Nb5AlAs2 in I4/mcm, no. 140 by DFT-r2SCAN => resistivity–mean free path product along the worst axis 24.0 ×10⁻¹⁶ Ω m²
Y6GeBi2Te3 in C2/m, no. 12 by r²SCAN+rVV10 => resistivity–mean free path product along the worst axis 29.3 ×10⁻¹⁶ Ω m²
Sc3Mg2Cu in P4/mmm, no. 123 by DFT-r2SCAN => resistivity–mean free path product along the worst axis 18.7 ×10⁻¹⁶ Ω m²
CuAg2Zn3 in Cmmm, no. 65 by DFT-r2SCAN => resistivity–mean free path product along the worst axis 12.2 ×10⁻¹⁶ Ω m²